Computed values

BaP3 (P21/c, #14), at 300 K / r2SCAN+rVV10 / frequency below which heat is carried in 100 nm grains (50%): 49 cm-1 / frequency below which heat is carried in 100 nm grains (90%): 108 cm-1
Ca2Pd3O8 (R-3m, #166), at 300 K / r2SCAN / frequency below which heat is carried in 100 nm grains (50%): 108 cm-1 / frequency below which heat is carried in 100 nm grains (90%): 275 cm-1
BaAl4O7 (Pnma, #62), at 300 K / r2SCAN / frequency below which heat is carried in 100 nm grains (50%): 258 cm-1 / frequency below which heat is carried in 100 nm grains (90%): 524 cm-1
RbV5S8 (Cm, #8), at 300 K / r2SCAN / frequency below which heat is carried in 100 nm grains (50%): 79 cm-1 / frequency below which heat is carried in 100 nm grains (90%): 171 cm-1
Hf2ZrNi4As4 (Pm), at 300 K / r2SCAN / frequency below which heat is carried in 100 nm grains (50%): 61 cm-1 / frequency below which heat is carried in 100 nm grains (90%): 118 cm-1
Ru2Sb3P (Pm), at 600 K / r2SCAN / frequency below which heat is carried in 100 nm grains (50%): 90 cm-1 / frequency below which heat is carried in 100 nm grains (90%): 166 cm-1
CsVS2 (C2/c), at 600 K / r2SCAN+rVV10 / frequency below which heat is carried in 100 nm grains (50%): 101 cm-1 / frequency below which heat is carried in 100 nm grains (90%): 321 cm-1
Ba2GeP2 (P21/c, #14), at 600 K / r2SCAN+rVV10 / frequency below which heat is carried in 100 nm grains (50%): 41 cm-1 / frequency below which heat is carried in 100 nm grains (90%): 85 cm-1
Mg2MnNbO6 (P1), at 300 K / r2SCAN+U / frequency below which heat is carried in 100 nm grains (50%): 104 cm-1 / frequency below which heat is carried in 100 nm grains (90%): 288 cm-1
LaZnPO (P4/nmm), at 300 K / r2SCAN / frequency below which heat is carried in 100 nm grains (50%): 83 cm-1 / frequency below which heat is carried in 100 nm grains (90%): 350 cm-1
CaAg2V4O12 (P4/nbm, #125), at 300 K / r2SCAN / frequency below which heat is carried in 100 nm grains (50%): 54 cm-1 / frequency below which heat is carried in 100 nm grains (90%): 283 cm-1
CsErZnSe3 (Cmcm, #63), at 600 K / r2SCAN+rVV10 / frequency below which heat is carried in 100 nm grains (50%): 44 cm-1 / frequency below which heat is carried in 100 nm grains (90%): 132 cm-1
ordered BaHf0.5Zr0.5N2 (P4mm, #99), at 600 K / r2SCAN / frequency below which heat is carried in 100 nm grains (50%): 95 cm-1 / frequency below which heat is carried in 100 nm grains (90%): 502 cm-1
BiSbTe2S (R3m, #160), at 300 K / r2SCAN+rVV10 / frequency below which heat is carried in 100 nm grains (50%): 37 cm-1 / frequency below which heat is carried in 100 nm grains (90%): 124 cm-1
Sr2FePdO6 (R-3, #148), at 300 K / r2SCAN+U (remark: These force constants put the top of the spectrum at 605 cm⁻¹, where frozen waves give 657, so the fit is doubtful) / frequency below which heat is carried in 100 nm grains (50%): 94 cm-1 / frequency below which heat is carried in 100 nm grains (90%): 298 cm-1
aluminum thiophosphate (AlPS4) (P-42c, #112), at 600 K / r2SCAN+rVV10 / frequency below which heat is carried in 100 nm grains (50%): 194 cm-1 / frequency below which heat is carried in 100 nm grains (90%): 325 cm-1
SrRhRuO6 (P312, #149), at 300 K / r2SCAN / frequency below which heat is carried in 100 nm grains (50%): 78 cm-1 / frequency below which heat is carried in 100 nm grains (90%): 272 cm-1
Mn2TiO6 (P-31m, #162), at 300 K / r2SCAN+U / frequency below which heat is carried in 100 nm grains (50%): 157 cm-1 / frequency below which heat is carried in 100 nm grains (90%): 357 cm-1
Mg3B7O13F boracite, at 600 K / r2SCAN / frequency below which heat is carried in 100 nm grains (50%): 109 cm-1 / frequency below which heat is carried in 100 nm grains (90%): 336 cm-1
TiRhAs (F-43m), at 600 K / r2SCAN / frequency below which heat is carried in 100 nm grains (50%): 105 cm-1 / frequency below which heat is carried in 100 nm grains (90%): 180 cm-1
MgCoFe4O8 (R3m, #160), at 300 K / r2SCAN+U / frequency below which heat is carried in 100 nm grains (50%): 103 cm-1 / frequency below which heat is carried in 100 nm grains (90%): 251 cm-1
Ba2Bi2O7 (Imma, #74), at 300 K / r2SCAN / frequency below which heat is carried in 100 nm grains (50%): 63 cm-1 / frequency below which heat is carried in 100 nm grains (90%): 250 cm-1
Ba2InBiO (P21/m, #11), at 300 K / r2SCAN+rVV10 / frequency below which heat is carried in 100 nm grains (50%): 39 cm-1 / frequency below which heat is carried in 100 nm grains (90%): 96 cm-1
nickel tantalate (NiTa2O6) (P321, #150), at 600 K / r2SCAN+U / frequency below which heat is carried in 100 nm grains (50%): 64 cm-1 / frequency below which heat is carried in 100 nm grains (90%): 207 cm-1
CaMn3O(PO4)3 (P21/m), at 600 K / r2SCAN+U / frequency below which heat is carried in 100 nm grains (50%): 102 cm-1 / frequency below which heat is carried in 100 nm grains (90%): 414 cm-1
ordered Ba0.5Ca0.5O (Pnma, #62), at 300 K / r2SCAN / frequency below which heat is carried in 100 nm grains (50%): 70 cm-1 / frequency below which heat is carried in 100 nm grains (90%): 308 cm-1
CaFe3O5 (Cmcm, #63), at 600 K / r2SCAN+U / frequency below which heat is carried in 100 nm grains (50%): 100 cm-1 / frequency below which heat is carried in 100 nm grains (90%): 320 cm-1
ZnInGaTe4 (I-4, #82), at 300 K / r2SCAN+rVV10 / frequency below which heat is carried in 100 nm grains (50%): 36 cm-1 / frequency below which heat is carried in 100 nm grains (90%): 66 cm-1
cupric oxide (CuO) (I4/m, #87), at 300 K / r2SCAN / frequency below which heat is carried in 100 nm grains (50%): 101 cm-1 / frequency below which heat is carried in 100 nm grains (90%): 242 cm-1
MgCuP (Pnma, #62), at 300 K / r2SCAN / frequency below which heat is carried in 100 nm grains (50%): 65 cm-1 / frequency below which heat is carried in 100 nm grains (90%): 240 cm-1
CeCuS2 (P21/c, #14), at 300 K / r2SCAN / frequency below which heat is carried in 100 nm grains (50%): 43 cm-1 / frequency below which heat is carried in 100 nm grains (90%): 149 cm-1
CaB6O10 (P21/c), at 600 K / r2SCAN / frequency below which heat is carried in 100 nm grains (50%): 81 cm-1 / frequency below which heat is carried in 100 nm grains (90%): 696 cm-1